DFT results

formula  symmetry  functional  remark  result
orthorhombic Ta$_{2}$VCN$_{2}$  Amm2  GGA-PBE  -  unit cell volume (Z = 2) 134.6 Å³
NbN  Fm-3m  r²SCAN+rVV10  -  unit cell volume (Z = 4) 85.36 Å³
orthorhombic CaCu$_{6}$Sn$_{6}$  Immm  r2SCAN meta-GGA  -  volume of the unit cell 479.7 Å³; number of atoms in the cell 26; volume per atom 18.45 Å³
orthorhombic KAgPo  Pnma  r²SCAN+rVV10  -  unit cell volume (12 atoms) 365.2 Å³
monoclinic Ge$_{5}$S$_{3}$Se$_{2}$  C2/m  r2SCAN meta-GGA  -  unit cell volume 414.0 Å³; number of formula units Z 2
monoclinic Cd$_{2}$Al$_{3}$GaS$_{8}$  C2  PET-MAD-S 1.6 (machine-learned potential)  -  conventional cell volume 637.7 Å³; number of formula units Z 2; volume per atom 22.77 Å³
rhombohedral YAlO$_{3}$ (yttrium orthoaluminate)  R$\bar{3}$c  r²SCAN+D3(BJ)-ATM  -  unit cell volume (hexagonal axes) 300.9 Å³; number of formula units Z 6
KNaSO4  I-4  HSE06 hybrid DFT  -  cell volume (14 atoms) 232.5 Å³
cubic ScAl$_{3}$N$_{4}$  P$\bar{4}$3m  GGA-PBEsol  -  volume of the conventional unit cell 91.10 Å³; number of formula units Z 1
Cs4SrSn3Br12  Im-3m  r²SCAN+rVV10  -  volume of the unit cell (40 atoms) 1578 Å³
tetragonal In$_{2}$GaAlP$_{4}$  I$\bar{4}$2m  r2SCAN meta-GGA  -  unit cell volume 366.9 Å³; number of formula units Z 2; volume per atom 22.93 Å³
monoclinic HfNb$_{2}$TaC$_{4}$  P2/m  GGA-PBEsol  -  unit cell volume 90.06 Å³; number of formula units Z 1
orthorhombic TiPtSi$_{2}$  Pmmm  PET-OMat-S (machine-learned potential)  doubtful: it relaxed to a cell whose proportions differ from the given one's by over 8%  unit cell volume (Z = 1) 57.34 Å³
hexagonal Sc$_{3}$In  P6$_{3}$/mmc  HSEsol  -  unit cell volume (Z = 2) 180.3 Å³
Nb4VBi2  I4/mmm  r2SCAN meta-GGA  -  volume of the unit cell 303.2 Å³; number of atoms in the cell 14
triclinic Mg$_{7}$CdV$_{8}$O$_{16}$  P$\bar{1}$  HSE06 hybrid DFT  -  volume of the conventional unit cell 315.2 Å³; number of formula units Z 1
B5PS4  P3m1  HSE06 hybrid DFT  -  unit cell volume (10 atoms) 149.3 Å³
monoclinic Li$_{2}$Ni$_{3}$F$_{8}$  C2/m  r²SCAN+U  -  cell volume V 289.4 Å³; number of formula units Z 2
monoclinic Ti$_{2}$Mn$_{4}$Ge$_{3}$C$_{3}$  C2/c  r2SCAN meta-GGA  -  unit cell volume (48 atoms) 588.0 Å³; volume per atom 12.25 Å³
rhombohedral NiCu$_{4}$  R$\bar{3}$m  EAM (force field)  -  unit cell volume (hexagonal axes, Z = 3) 174.6 Å³
hexagonal YbCuGe  P6$_{3}$/mmc  BEEF-vdW  -  unit cell volume 120.2 Å³; number of formula units Z 2
orthorhombic CsLi$_{2}$F$_{3}$  Cmc2$_{1}$  r2SCAN meta-GGA  -  unit-cell volume 343.7 Å³; number of formula units Z 4; volume per atom 14.32 Å³
tetragonal WMoCo$_{2}$  P4/mmm  r2SCAN meta-GGA  -  cell volume 51.17 Å³; number of atoms in the cell 4
orthorhombic In$_{3}$SbO$_{7}$  Cmcm  HSE06 hybrid DFT  -  unit-cell volume 532.4 Å³; number of formula units Z 4; volume per atom 12.10 Å³
Sr2SnTiO6  P4/mmm  r2SCAN meta-GGA  -  unit cell volume 126.7 Å³; number of atoms in the cell 10
cubic Sc$_{3}$CdC  Pm$\bar{3}$m  SevenNet-l3i5 (machine-learned potential)  -  cell volume 95.07 Å³; number of atoms in the cell 5; volume per atom 19.01 Å³
orthorhombic Cs$_{2}$ZnZrSe$_{4}$  Fddd  r2SCAN meta-GGA  -  unit-cell volume 2354 Å³; number of formula units Z 8
LiNb2Ir2Ga2  P-4m2  r2SCAN meta-GGA  -  unit cell volume 111.8 Å³; number of atoms in the cell 7; volume per atom 15.97 Å³
rhombohedral Nd$_{2}$SBr$_{2}$  R$\bar{3}$m  rev-vdW-DF2  -  unit cell volume (hexagonal axes, 15 atoms) 427.8 Å³; volume per atom 28.52 Å³
monoclinic AgAuCd$_{4}$Ga$_{2}$O$_{8}$  C2  SevenNet-0 (machine-learned potential)  -  volume of the conventional unit cell (32 atoms) 503.2 Å³
cubic PuCo$_{2}$  Fd$\bar{3}$m  r2SCAN meta-GGA  doubtful  unit cell volume 350.3 Å³; number of formula units Z 8; volume per atom 14.59 Å³
rhombohedral Cs$_{5}$AgBi$_{2}$  R$\bar{3}$m  r²SCAN+rVV10  -  cell volume (hexagonal axes, Z = 3) 1120 Å³; volume per atom 46.67 Å³